DFT results

[r2SCAN+rVV10] CsY4Se5 in R-3m, no spin: density = 5.50 g/cm³, cohesive energy = 5.21 eV/atom, states at Fermi level = 0.403 per eV per atom
[DFT (r2SCAN)] Cu2BeSiS4 in I-4: density = 3.67 g/cm³, energy above competing phases = -14 meV/atom, cohesive energy = 4.25 eV/atom
[DFT (r2SCAN)] B19 WIr: density = 20.99 g/cm³, energy above competing phases = -26 meV/atom, cohesive energy = 7.85 eV/atom, states at Fermi level = 0.59 per eV per atom
[DFT (r2SCAN)] CdAsP in I2_12_12_1: density = 5.06 g/cm³, energy above competing phases = 30 meV/atom, cohesive energy = 2.59 eV/atom
[DFT (r2SCAN)] LaThPd2Si6 in P4mm: density = 6.90 g/cm³, energy above competing phases = 30 meV/atom, cohesive energy = 5.29 eV/atom, states at Fermi level = 0.24 per eV per atom
[DFT (r2SCAN)] SrNi5GaP2 in Cmcm: density = 6.75 g/cm³, cohesive energy = 4.50 eV/atom, states at Fermi level = 0.51 per eV per atom
[r2SCAN+rVV10] KAuS in Cmcm: density = 5.65 g/cm³, cohesive energy = 3.45 eV/atom
[r2SCAN+U] Pb2FeTaO6 in Amm2: density = 9.46 g/cm³, energy above competing phases = 25 meV/atom
[r2SCAN+rVV10] CrPSe3 in C2/m: density = 4.78 g/cm³, energy above competing phases = 71 meV/atom, cohesive energy = 3.48 eV/atom, states at Fermi level = 0.36 per eV per atom
[DFT (r2SCAN)] LiZnGa in Cmcm: density = 5.29 g/cm³, cohesive energy = 2.17 eV/atom, states at Fermi level = 0.271 per eV per atom
[DFT (r2SCAN)] Sr2WO5 in P2_1/m: density = 5.49 g/cm³, cohesive energy = 6.07 eV/atom
[DFT (r2SCAN)] Ag2BaSnTe4 in I222: density = 5.87 g/cm³, cohesive energy = 3.17 eV/atom, states at Fermi level = 0.02 per eV per atom
[DFT (r2SCAN)] antifluorite lithium oxide: density = 2.08 g/cm³, cohesive energy = 3.98 eV/atom [lab value: density 2.01 g/cm³ (fluorite, X-ray), cohesive energy 279.5 kcal/mol (antifluorite)]
[r2SCAN+rVV10] Ag2S4O13 in C2: density = 3.10 g/cm³, energy above competing phases = 49 meV/atom, cohesive energy = 4.02 eV/atom
[DFT (PBE)] CrNi4Cu2Al in I4/mmm: density = 7.86 g/cm³, energy above competing phases = 78 meV/atom, cohesive energy = 4.35 eV/atom, states at Fermi level = 0.62 per eV per atom
[DFT (r2SCAN)] Rh4Ge3Sb6Te3 in R3: density = 7.56 g/cm³, energy above competing phases = 46 meV/atom, cohesive energy = 3.84 eV/atom